First-principles data

Cu3Pt in #65 by r²SCAN -> resistivity ρ at 300 K 3.2 uOhm cm; vs observed: Cu3Pt (Fm-3m): resistivity = 1.8 μΩ cm (298 K, disordered, phonon part only)